Calculated properties

r²SCAN predicts that AgPdZn2 [#123] has a conventional cell volume (4 atoms) of 59.00 Å³ and a volume per atom of 14.75 Å³.
r2SCAN+rVV10 gives sulvanite-type Cu3Se4Ta a cell volume V (8 atoms) of 177.0 Å³.
PBEsol gives O6PbPdPt2 [#65] a conventional cell volume of 247.4 Å³ and a number of formula units Z of 2.
PET-MAD-S 1.6 (machine-learned potential) predicts that mohite (Cu2S3Sn) has a unit cell volume of 479.6 Å³ and a number of atoms in the cell of 24.